Calculated properties

formula & method & Frohlich constant for electrons & binding energy of the electron polaron [meV] & polaron effective mass m*$_{p}$ (electron) [mₑ] & effective longitudinal optical phonon frequency [meV] \\
\hline
B2 caesium bromide & r2SCAN+rVV10 and r2SCAN & 3.56 & 54 & 0.93 & 14 \\